DFT results

With r2SCAN, we obtain for monoclinic TlCoZrSe₃ in P2₁/m, #11 a Weiss temperature θW of -273 K.
Calculations on triclinic Hg₂AsI₂ in P-1, #2 (using the Hg₂SbI₂ cell parameters) with PET-OMat-S+D3(BJ) (machine-learned potential) yield a minimum optical phonon frequency ω_min at the Γ point (imaginary modes negative) of 25.85 cm-1.
Calculations on monoclinic La₆PdIn₃ in P2₁/m, #11 with r2SCAN yield a formation energy per atom of -0.5 eV atom⁻¹.
With HSE06, we obtain for SrRh2SiAs in I4mm a minimum optical phonon frequency ω_min at the Γ point (imaginary modes negative) of 131.6 cm-1.
With r2SCAN, we obtain for triclinic CaAsO₃ in P-1, #2 a stiffness matrix element C11 of 99.4 GPa, a stiffness matrix element C12 of 30.5 GPa, a stiffness matrix element C13 of 38.8 GPa, a stiffness matrix element C22 of 123 GPa, a stiffness matrix element C23 of 37.4 GPa and a stiffness matrix element C33 of 114 GPa.
Calculations on monoclinic Ga₂SbTe₂Se₂ in Cm, #8 with r2SCAN yield a density of 5.304 g/cc, a mean NN distance of 2.565 Å, a lattice parameter a of 11.33 Å, a lattice constant b of 6.559 Å, a unit cell dimension c of 8.019 Å and a cell angle beta (conventional cell) of 134.9 °.
With r2SCAN+rVV10, we obtain for Zr₂Ni(110)/Ga₄GeO₈(20-1) a minimum distance across the interface d_min of 2.23 Å and an interface dipole (ID) of -2.83 eV.
Calculations on tetragonal YHfNi in P4/nmm, #129 with PBEsol (remark: without LO-TO splitting) yield a highest phonon wavenumber at q = 0 (without LO–TO splitting) of 204 cm-1.
With r2SCAN, we obtain for Rb2KAg3Sb2 in R-3m a hole effective mass (harmonic mean over directions) of 0.742 m₀.
Calculations on Lu3ScO6 in R-3 (at 300 K) with r2SCAN yield a 50% quantile of the κL-weighted phonon frequency distribution of 55 cm-1 and a 90% quantile of the κL-weighted phonon frequency distribution of 102 cm-1.
With r2SCAN+rVV10, we obtain for TlAgThSe3 in Cmcm (at 300 K) a cubic anharmonicity of the forces at classical thermal amplitudes as a percentage of the harmonic term of 23, a Γ_4ph as a percentage of Γ_total for heat-carrying phonons of 27 and a coherence contribution to lattice thermal conductivity in percent of 17.
With r2SCAN+rVV10, we obtain for NbSe₂(0001)/TiPtGe(110) a minimum distance across the interface d_min of 2.48 Å and an interface dipole (ID) of 1.64 eV.